Computed values

Q: What does r²SCAN give for As3PSc8Se4 in R-3m?
A: The N(EF) is 0.42 per eV per atom.